With PET-MAD-S 1.6 (machine-learned potential), we obtain for AlGaNP in #160 a volume of the unit cell (hexagonal axes) of 185.9 Å³, a number of formula units Z of 3 and a volume per atom of 15.49 Å³. Calculations on enargite-type copper thiophosphate with LDA yield a volume of the unit cell of 259.7 Å³ and a number of formula units Z of 2. With r2SCAN, we obtain for TiHf5Ra6O18 in #12 a volume of the unit cell of 882.6 Å³ and a number of atoms in the cell of 60. Calculations on SnCa11Sb9 in #45 with r2SCAN+rVV10 yield a volume of the unit cell (84 atoms) of 2489 Å³. Calculations on Sc2Lu2CS3 in #65 with PBEsol yield a volume of the unit cell of 272.7 Å³ and a number of formula units Z of 2. With HSEsol, we obtain for BeSi4O9 in #5 a volume of the unit cell of 661.9 Å³ and a number of atoms in the cell of 56. Calculations on SnCd2SiSb4 in #121 with r2SCAN yield a volume of the unit cell of 521.9 Å³ and a number of atoms in the cell of 16. With PET-MAD-S 1.6+D3(BJ) (machine-learned potential), we obtain for Sr2ZnNBi in P21/m a volume of the unit cell of 252.4 Å³ and a number of atoms in the cell of 10. Calculations on K2Cu2SeS in C2/m with r2SCAN+D4 yield a volume of the unit cell of 539.0 Å³ and a number of formula units Z of 4. With MACE-MPA-0 (machine-learned potential), we obtain for ReSrO3 in #12 a volume of the unit cell (Z = 4) of 319.8 Å³. With PET-OMAD-S (machine-learned potential), we obtain for PbHgSSe in #156 a volume of the unit cell of 126.7 Å³ and a number of formula units Z of 1. Calculations on Ag4TeO5 in #87 with r2SCAN yield a volume of the unit cell of 274.9 Å³, a number of atoms in the cell of 20 and a volume per atom of 13.75 Å³. Calculations on Mg2SiSe4 in #121 with r2SCAN+D4 yield a volume of the unit cell (Z = 2) of 372.6 Å³ and a volume per atom of 26.61 Å³. With r2SCAN, we obtain for Ga2AuCuTe4 in #82 a volume of the unit cell (16 atoms) of 458.2 Å³. With vdW-DF3-opt1, we obtain for WAlScO6 in #163 a volume of the unit cell (18 atoms) of 188.0 Å³. With HSE06, we obtain for SrMgCu2Ag2 in P-3m1 a volume of the unit cell of 128.1 Å³ and a number of formula units Z of 1. Calculations on Ni3CoSe4 in #215 with r2SCAN+rVV10 yield a volume of the unit cell (Z = 1) of 145.4 Å³. Calculations on ZrTaCSi in R3m with PBE yield a volume of the unit cell (hexagonal axes, 12 atoms) of 181.4 Å³ and a volume per atom of 15.12 Å³. Calculations on zinc-blende gallium nitride with r2SCAN yield a volume of the unit cell of 93.59 Å³ and a number of formula units Z of 4. With r2SCAN, we obtain for HfCu in P4/nmm a volume of the unit cell of 66.72 Å³ and a number of atoms in the cell of 4. With PBE, we obtain for Al2AsSb in #156 (remark: doubtful) a volume of the unit cell of 107.2 Å³, a number of formula units Z of 1 and a volume per atom of 26.80 Å³. Calculations on AlBAs2 in #187 with vdW-DF-cx yield a volume of the unit cell of 103.8 Å³ and a number of atoms in the cell of 4. Calculations on scheelite-type barium tungstate with PET-OMAD-S (machine-learned potential) yield a volume of the unit cell of 396.9 Å³, a number of atoms in the cell of 24 and a volume per atom of 16.54 Å³. With r2SCAN, we obtain for ZrGe2Si in #63 a volume of the unit cell (Z = 4) of 284.0 Å³.